r2SCAN+rVV10 run on PuRbGe2Br8 (P-1, no. 2) finished: energy above the convex hull = 77 meV per atom, crystal binding energy relative to isolated atoms = 3.25 eV/atom, density ρ = 4.38 g/cm³, energy of formation including the spin-orbit interaction = -1.195 eV/atom